Simulation summary

r2SCAN+rVV10 run on Cs6K3AlBi4 in P63/mmc finished: energy above hull = 0.0 meV/atom, cohesive energy = 2.09 eV/atom, density = 4.74 g/cm³, formation energy with spin-orbit coupling = -0.559 eV/atom
r2SCAN+U+rVV10 run on VOI in Pmmn finished: energy above hull = 72 meV/atom, density = 5.19 g/cm³, formation energy with spin-orbit coupling = -1.584 eV/atom